Computed values

Within HSE, CsHgN3O6 (R3) (-4.5% biaxial strain in the (0001) plane) is found to have a calculated smallest direct gap of 3.880 eV, an energy relative to the unstrained cell of 10.63 meV/atom and a mean in-plane stress, positive in tension of -2.288 GPa. Within optB88-vdW, rhombohedral Sc2CO (#166) is found to have a calculated band gap of 0.50 eV. tetragonal zircon bismuth vanadate (#141) was studied in B3LYP, where its calculated least direct gap equals 4.32 eV. tetragonal Ga16Co3Y4 (#123) was studied in r²SCAN, where its field gradient Vzz (Y) equals 2.06 ×10²¹ V/m² and its field gradient's asymmetry (Y) equals 0.99.